Calculated properties

ordered PbSe0.5Te0.5 in P4/mmm, #123 by GAM -> unit cell volume 142.9 Å³, number of atoms in the cell 4, volume per atom 35.74 Å³
GeSnSSe in P4/mmm, #123 by DFT (PBE) -> unit cell volume 96.76 Å³, number of formula units Z 1
Hf4CN in Cmmm, #65 by PET-OMat-S (machine-learned potential) -> conventional cell volume (12 atoms) 191.1 Å³, volume per atom 15.92 Å³
TiTaWCu in F-43m, #216 by DFT (LDA) -> volume of the unit cell 238.0 Å³, number of atoms in the cell 16, volume per atom 14.87 Å³
AgCd3 in Fm-3m by DFT (r2SCAN) -> unit cell volume 317.0 Å³, number of atoms in the cell 16
LaThSe2 in R-3m, #166 by DFT (r2SCAN) -> unit cell volume (hexagonal axes, 12 atoms) 327.0 Å³, volume per atom 27.25 Å³
Zr3TiO8 in I-42m, #121 by DFT (r2SCAN) -> unit cell volume 265.9 Å³, number of formula units Z 2
ordered Sn3P0.5As1.5 in R-3m, #166 by DFT (PBEsol) -> unit cell volume (hexagonal axes, 30 atoms) 880.4 Å³, volume per atom 29.35 Å³
Ti3TaC in Pm-3m, #221 by hybrid DFT (HSE06) -> unit-cell volume 74.35 Å³, number of formula units Z 1, volume per atom 14.87 Å³
Fr2NaYF6 in Fm-3m by DFT (r2SCAN) -> conventional cell volume (Z = 4) 764.0 Å³, volume per atom 19.10 Å³
Hf3TaNi2 in Fmm2 by SevenNet-0 (machine-learned potential) -> cell volume V (Z = 4) 415.1 Å³
YCo5 in P6/mmm by DFT (r2SCAN) -> unit cell volume 82.50 Å³, number of atoms in the cell 6